When N4TaZr4 in I4/m is calculated with r2SCAN, from the Fermi surface, the mean plasma frequency is 3.50 eV.

We ran DFT-r2SCAN on β-OPPrZn in R-3m (600 K) and found that its lattice thermal conductivity within one 100 nm grain (a) is 3.7 W/(m K), its lattice thermal conductivity within one 100 nm grain (b) is 3.7 W/(m K) and its lattice thermal conductivity within one 100 nm grain (c) is 1.7 W/(m K).